First-principles data

formula; space group; functional; remark; result
ScBN2; R3m; DFT-PBE; -; cell volume V (hexagonal axes, 12 atoms) 121.5 Å³
BaAu2P4; Fddd; DFT-r2SCAN; -; "cell volume V 1302 Å³; number of formula units Z 8; volume per atom 23.24 Å³"
BeTl2TiTe4; Fmm2; DFT-r2SCAN; -; "cell volume V (Z = 12) 2967 Å³; volume per atom 30.91 Å³"
Ag2Cu2BiSb (silver copper bismuth antimonide); P-4m2; MACE-MPA-0 (machine-learned potential); -; "cell volume V 125.6 Å³; number of atoms in the cell 6"
Ta-W-Mo-Cu compound TaWMo3Cu; R3m; MACE-MPA-0 (machine-learned potential); -; "cell volume V (hexagonal axes) 284.1 Å³; number of atoms in the cell 18"
Li2Sn2C3; R3m; DFT-PBE; -; cell volume V (hexagonal axes, Z = 3) 306.3 Å³
MgRhCu2; I-4m2; PET-OMAD-S (machine-learned potential); -; cell volume V (8 atoms) 105.1 Å³
Co3Cr4(PO4)6; P-1; r2SCAN+U; -; cell volume V (37 atoms) 400.0 Å³
niccolite (nickel monoarsenide); -; DFT (LDA); -; "cell volume V (4 atoms) 54.01 Å³; volume per atom 13.50 Å³"
dicopper selenide; Pn-3m; PBEsol+D3; -; "cell volume V 134.3 Å³; number of atoms in the cell 6"
Sr-Co-Al compound SrCo3Al2; P6/mmm; DFT-PBEsol; -; "cell volume V 91.53 Å³; number of atoms in the cell 6; volume per atom 15.25 Å³"
AgBi2PO6; P2/m; DFT-r2SCAN; -; cell volume V (10 atoms) 141.5 Å³
TlCuMnN2 (thallium copper manganese nitride); P-4m2; DFT (LDA); doubtful; cell volume V (Z = 1) 73.09 Å³
Ir-Ni compound Ir2Ni; P-3m1; HISS; -; cell volume V (3 atoms) 40.08 Å³
InGaSe2 (indium gallium selenide); P4_2/m; DFT-HSE06; -; cell volume V (8 atoms) 310.2 Å³
Mg3Ni20B6 (magnesium nickel boride); Fm-3m; DFT-r2SCAN; -; "cell volume V 1146 Å³; number of formula units Z 4"